First-principles data

DFT-r2SCAN predicts that the Ta2AuAl(112) surface [I4/mmm] (outermost layer Ta2AuAl, subsurface Ta2AuAl) has an E_surf of 2.19 J m⁻².